Computed values

Formula & Symmetry & Functional & Remark & Directionally averaged hole effective mass (harmonic mean) [m₀] \\
\hline
InGeTe$_3$ & P$\bar{3}$1m, trigonal & r2SCAN+rVV10 & doubtful & 0.287 \\
C$_4$H$_6$N$_6$Se$_3$ & C2/c, monoclinic & DFT (LDA) & - & 1.901 \\